Simulation summary

Cu2AlBSe4 (space group I-4), V_Cu, 2c site (0, 0.5, 0.25) / DD-RSH-CAM / charge-state transition level (-/0) referenced to the VBM: 0.10 eV / charge-state transition level (-/0) under the CBM: 2.99 eV
Cu2ZnSiSe2S2 (space group C2), Li on Zn's site / HSE06 hybrid DFT / charge-state transition level (-/0) referenced to the VBM: 0.11 eV / charge-state transition level (-/0) under the CBM: 1.95 eV
Er3CuSnS7 (space group P6_3), N_S, Wyckoff position 2b at (1/3, 2/3, 0.82) / r2SCAN with HSE06 band edges (remark: further charges may be stable; 4f levels left out) / charge-state transition level (-/0) referenced to the VBM: 0.82 eV / charge-state transition level (-/0) under the CBM: 1.66 eV
Cu2CdGeSe2S2 (space group C2), V_Cu / HSE06 hybrid DFT / charge-state transition level (-/0) referenced to the VBM: 0.05 eV / charge-state transition level (-/0) under the CBM: 1.15 eV
AgCuGa2Te2Se2 (space group C2), V on Cu's site / r2SCAN+rVV10 with HSE06 band edges (remark: further charges may be stable) / charge-state transition level (+/2+) referenced to the VBM: 0.04 eV / charge-state transition level (+/2+) under the CBM: 1.16 eV
Zn2SeS (space group P3m1), Se_Zn, Wyckoff position 1b at (1/3, 2/3, 0.48) / DD-RSH-CAM (remark: further charges may be stable) / charge-state transition level (+/2+) referenced to the VBM: 0.55 eV / charge-state transition level (+/2+) under the CBM: 2.73 eV / charge-state transition level (0/+) referenced to the VBM: 1.07 eV / charge-state transition level (0/+) under the CBM: 2.22 eV / charge-state transition level (2-/0) referenced to the VBM: 2.13 eV / charge-state transition level (2-/0) under the CBM: 1.16 eV
CaIn2P2 (space group P6_3/mmc), S_P / HSE06 hybrid DFT (remark: further charges may be stable) / charge-state transition level (-/+) referenced to the VBM: 1.04 eV / charge-state transition level (-/+) under the CBM: 0.08 eV
AuAlTe2 (space group P4_2/m), Al_Te / HSE06 hybrid DFT (remark: further charges may be stable; From another starting structure this defect rearranged the whole cell, so a lower form exists, its energies are upper limits, and its levels may be wrong) / charge-state transition level (3-/2-) referenced to the VBM: 2.30 eV / charge-state transition level (3-/2-) under the CBM: 0.12 eV
Cu2GaBS4 (space group I-4), S on B's site / r2SCAN with HSE06 band edges / charge-state transition level (0/+) referenced to the VBM: 0.56 eV / charge-state transition level (0/+) under the CBM: 2.52 eV / charge-state transition level (-/0) referenced to the VBM: 1.26 eV / charge-state transition level (-/0) under the CBM: 1.82 eV / charge-state transition level (2-/-) referenced to the VBM: 1.55 eV / charge-state transition level (2-/-) under the CBM: 1.53 eV
SrLaMgTaO6 (space group Pc), F_O, Wyckoff position 2a (0.0, 0.48, 0.79) / DD-RSH-CAM (remark: further charges may be stable) / charge-state transition level (0/+) referenced to the VBM: 6.08 eV / charge-state transition level (0/+) under the CBM: 1.11 eV
yttrium orthoscandate (space group Ibca), Y_i / r2SCAN with HSE06 band edges / charge-state transition level (-/0) referenced to the VBM: 5.06 eV / charge-state transition level (-/0) under the CBM: 0.56 eV / charge-state transition level (2-/-) referenced to the VBM: 5.19 eV / charge-state transition level (2-/-) under the CBM: 0.43 eV / charge-state transition level (3-/2-) referenced to the VBM: 5.38 eV / charge-state transition level (3-/2-) under the CBM: 0.24 eV
Zn2GaPN4 (space group I-4), H_i / r2SCAN with HSE06 band edges / charge-state transition level (-/+) referenced to the VBM: 3.03 eV / charge-state transition level (-/+) under the CBM: 0.85 eV
CaZn2As2 (space group P-3m1), Yb_Ca / r2SCAN with HSE06 band edges / charge-state transition level (0/+) referenced to the VBM: 0.82 eV / charge-state transition level (0/+) under the CBM: 0.47 eV
MgZn2Te3 (space group Cc), interstitial H / r2SCAN+rVV10 with HSE06 band edges / charge-state transition level (-/+) referenced to the VBM: 1.05 eV / charge-state transition level (-/+) under the CBM: 1.53 eV
Ga3AlN4 (space group P-43m), V_N / DD-RSH-CAM / charge-state transition level (2+/3+) referenced to the VBM: 0.87 eV / charge-state transition level (2+/3+) under the CBM: 3.27 eV / charge-state transition level (+/2+) referenced to the VBM: 0.98 eV / charge-state transition level (+/2+) under the CBM: 3.16 eV / charge-state transition level (0/+) referenced to the VBM: 3.80 eV / charge-state transition level (0/+) under the CBM: 0.34 eV
BaSr3O4 (space group Cmmm), La_Ba / HSE06 hybrid DFT / charge-state transition level (0/+) referenced to the VBM: 4.16 eV / charge-state transition level (0/+) under the CBM: 0.01 eV